Calculated properties

r2SCAN predicts that an a-SiO2/mostly crystalline HfO2 interface with a 75/25 Be/Ta mixed-oxide layer (remark: a learned potential made the glass) has a threshold shift of 0.172 V, an added thickness of 1.651 Å and an energy per cation from its crystalline oxide of 0.479 eV. r2SCAN gives an a-SiO2/mostly crystalline HfO2 interface with a 75/25 Lu/Ca mixed-oxide layer (remark: a learned potential made the glass) a threshold shift of -0.442 V, an added thickness of 2.326 Å and an energy per cation from its crystalline oxide of -0.070 eV.